DFT results

Task: estimate the hybrid DFT (HSE06) result for Sc2SnSb (#166) (with the lattice vectors of Sc2SnAs).
Answer: calculated band-gap energy 0.00 eV

Task: estimate the hybrid DFT (HSE06) result for Ir4Cu3 (#146) (pressure: 5 GPa) (remark: without LO-TO splitting).
Answer: highest Γ-point phonon frequency 235 1/cm

Q: What does r2SCAN shifted to the HSE06 gap give for LiAcHf2N4 (#63)?
A: The calculated absorption edge offset above Eg is 0.73 eV, the direct absorption edge (α = 10 μm⁻¹) is 2.75 eV, the absorption coefficient at 589 nm from direct transitions is 3.7 per μm and the ideal solar conversion efficiency of a 0.5 micron thick PV cell without phonon-assisted absorption is 13.8 %.

Task: estimate the r2SCAN+SOC result for CaPdCuGa (#160).
Answer: V/N 19.8 Å³ per atom

Q: What does MACE-MPA-0 (machine-learned potential) give for BaSrScSbO6 (#146)?
A: The V/N is 13.9 Å³ per atom.

Q: What does DFT (r2SCAN) give for AcBeNpN3 (#11)?
A: The V/N is 15.2 Å³ per atom.

Q: What does vdW-DF3-opt2 give for TiZrSb (#107)?
A: The V/N is 20.1 Å³ per atom.

Task: estimate the r2SCAN+rVV10 result for Ba2YInSe5 (Cmc21).
Answer: valence-band separation Ev1 − Ev2 0.02 eV

Task: estimate the HSE12s result for tin incorporated on the arsenic sublattice (Sn_As) (5-fold site) in ordered BaAg2Sb0.5As1.5 (#21) (1-in-9 replacement).
Answer: DOS near EF (about ±0.4 eV) 0.292 states/eV per atom

Q: What does DFT (r2SCAN) give for CaNi2Cu10 (#69)?
A: The colour parameter L* is 83, the a* (CIELAB colour) is 1, the yellowness (b*) is 4 and the chroma C* is 4.

Task: estimate the DFT (r2SCAN) result for NaZn13-type LaCu13.
Answer: density of states at the Fermi level 0.32 per eV per atom

Task: estimate the DFT (r2SCAN) result for VFe4Co (P4/mmm).
Answer: density of states at the Fermi level 0.50 per eV per atom